Computed values

| Formula | Symmetry | Theory | Remark | Result |
|---|---|---|---|---|
| Ca1 Cl6 Cs1 Np1 | No. 163 | r2SCAN+U | - | volume of the conventional unit cell (Z = 2) 685.6 Å³ |
| Ac3 Bi2 Sb1 | No. 139 | DFT-r2SCAN | - | volume of the conventional unit cell 486.4 Å³; number of formula units Z 2 |
| Pd6 Sb1 Sc1 | No. 123 | DFT-r2SCAN | - | volume of the conventional unit cell 127.7 Å³; number of atoms in the cell 8 |
| Se5 Sn3 | No. 12 | r2SCAN+rVV10 | - | volume of the conventional unit cell 862.7 Å³; number of atoms in the cell 32; volume per atom 26.96 Å³ |
| Al1 Rh2 Ti1 | No. 123 | DFT-r2SCAN | - | volume of the conventional unit cell 56.05 Å³; number of atoms in the cell 4 |
| Ir1 Mg2 Rh1 Zn4 | No. 38 | DFT-HSE06 | - | volume of the conventional unit cell (Z = 2) 265.4 Å³ |
| Co1 Ga1 Sc1 Zn1 | No. 216 | SevenNet-0 (machine-learned potential) | - | volume of the conventional unit cell 233.1 Å³; number of formula units Z 4 |
| TiVSiGe | Cm | PET-OMat-S (machine-learned potential) | - | volume of the conventional unit cell (Z = 4) 236.5 Å³ |
| Ni2 Sn1 Y2 | No. 71 | MACE-MPA-0 (machine-learned potential) | - | volume of the conventional unit cell (10 atoms) 201.3 Å³ |
| Mo3 Ru1 | No. 11 | CHGNet 0.3.0 (machine-learned potential) | doubtful: it relaxed to a cell whose proportions differ from the given one's by over 8% | volume of the conventional unit cell (8 atoms) 123.9 Å³ |
| SrInAl2Sb | P3m1 | MACE-MPA-0 (machine-learned potential) | - | volume of the conventional unit cell 144.7 Å³; number of formula units Z 1; volume per atom 28.93 Å³ |
| Co5 Ni1 Pd1 | No. 8 | EAM (force field) | - | volume of the conventional unit cell (Z = 2) 164.7 Å³ |
| 9R-ZnS | No. 160 | DFT (LDA) | - | volume of the conventional unit cell (hexagonal axes, 18 atoms) 336.0 Å³ |
| 1T-Nb2CS2 | - | rev-vdW-DF2 | - | volume of the conventional unit cell (5 atoms) 79.61 Å³ |
| BaLiSn | P63/mmc | DFT-r2SCAN | doubtful: it relaxed to a cell whose proportions differ from the given one's by over 8% | volume of the conventional unit cell 201.1 Å³; number of atoms in the cell 6 |
| Zn2GaSe3I | P1 | r2SCAN+rVV10 | - | volume of the conventional unit cell (14 atoms) 357.4 Å³ |
| Sr2CrAl3O8 | P21 | PBE+U | - | volume of the conventional unit cell 399.6 Å³; number of atoms in the cell 28 |
| millerite (NiS) | R3m | DFT-r2SCAN | - | volume of the conventional unit cell (hexagonal axes) 249.7 Å³; number of atoms in the cell 18; volume per atom 13.87 Å³ |
| Ba2 Bi1 La1 O6 | No. 225 | DFT-PBEsol | - | volume of the conventional unit cell 680.7 Å³; number of atoms in the cell 40 |
| Al1 B1 Ga3 Sb5 | No. 160 | DFT-HSE06 | - | volume of the conventional unit cell (hexagonal axes, Z = 3) 803.3 Å³ |
| Ga2 Nb1 Zn1 | No. 123 | DFT-r2SCAN | - | volume of the conventional unit cell 61.32 Å³; number of atoms in the cell 4 |
| CsNa2As | R-3m | PET-OMat-S (machine-learned potential) | - | volume of the conventional unit cell (hexagonal axes) 432.5 Å³; number of formula units Z 3; volume per atom 36.04 Å³ |
| Bi1 K1 O2 | No. 15 | PET-OMAD-S (machine-learned potential) | - | volume of the conventional unit cell 299.0 Å³; number of formula units Z 4 |
| MgHfNi | P-62m | SevenNet-0 (machine-learned potential) | - | volume of the conventional unit cell (9 atoms) 152.6 Å³; volume per atom 16.96 Å³ |
| beta-Ge3N4 | P63/m | PW91 | - | volume of the conventional unit cell 182.0 Å³; number of atoms in the cell 14; volume per atom 13.00 Å³ |
| AuCd-type MoIr | - | DFT-r2SCAN | - | volume of the conventional unit cell (4 atoms) 58.90 Å³; volume per atom 14.73 Å³ |
| Mn1 Rh1 Sn1 Ti1 | No. 216 | DFT (LDA) | - | volume of the conventional unit cell (16 atoms) 226.3 Å³ |
| Pd4InGe | Pmc21 | DFT-r2SCAN | - | volume of the conventional unit cell 189.8 Å³; number of atoms in the cell 12; volume per atom 15.82 Å³ |
| Ga4 In1 P5 | No. 8 | DFT-PBEsol | - | volume of the conventional unit cell 420.9 Å³; number of formula units Z 2 |
| Li2 Rb1 Te2 Tl1 | No. 99 | DFT-PBEsol | - | volume of the conventional unit cell (6 atoms) 179.5 Å³; volume per atom 29.91 Å³ |
| Al1 Pd1 Zr1 | No. 38 | DFT-r2SCAN | - | volume of the conventional unit cell 413.5 Å³; number of formula units Z 8 |
| Ir1 O4 Ru1 | No. 109 | DFT-r2SCAN | - | volume of the conventional unit cell (Z = 4) 252.0 Å³ |